Simulation summary

a learned potential, harmonic, on a structure that the potential relaxed and DFT didn't run on Tl2HgS2 (No. 58) finished: upper edge divided by lower edge of the lowest-frequency gap in the phonon spectrum computed with a machine-learning force field (1 without a gap) = 1.46, zero-point energy from a machine-learned potential = 22.4 meV per atom, vibrational contribution to the entropy at T = 298 K (ML potential) = 242.0 J/(mol K)
r2SCAN+rVV10 run on amorphous 48.8Al2O3-27.2MgO-11.2B2O3-12.8SiO2 (mol%) (remark: a learned potential made the glass) finished: vibrational entropy at 300 K = 1.62 k_B per atom, zero-point vibrational energy (ZPVE) = 95.7 meV per atom
PBEsol+DMFT run on BaRhCoSn2 (No. 129) finished: γel = 14.850 mJ/(mol K²)
PBEsol+DMFT run on Nb2Co3Ni3 (No. 21) finished: γel = 47.176 mJ/(mol K²)
r²SCAN run on Mg3Hf2ZrN6 (No. 12) finished: phonon contribution to the entropy (T = 50 K) = 10 J/(mol K), phonon contribution to the entropy (T = 100 K) = 44 J/(mol K), phonon contribution to the entropy (T = 200 K) = 131 J/(mol K), phonon contribution to the entropy (T = 298 K) = 212 J/(mol K), phonon contribution to the entropy (T = 600 K) = 391 J/(mol K), phonon contribution to the entropy (T = 1000 K) = 538 J/(mol K)
PBEsol+DMFT run on CoPt2Ni5 (No. 65), same cell size and shape as CoFe2Ni5 finished: γel = 74.680 mJ/(mol K²)
r²SCAN run on Lu3Mg2MnS8 (R-3m) finished: energy above the convex hull = 50 meV per atom, cohesive energy per atom = 4.94 eV/atom, total DOS at the Fermi energy = 0.20 per eV per atom, Sommerfeld constant without mass enhancement = 6.6 mJ/(mol K²), density ρ = 4.67 g/cc
a learned potential, harmonic, at constant volume, without any electrons' part, on a structure that the potential relaxed and DFT didn't run on CaTi2NbIn2 (No. 123) finished: constant-volume heat capacity CV at 298 K (MLIP, harmonic approximation) = 142.2 J/(mol K)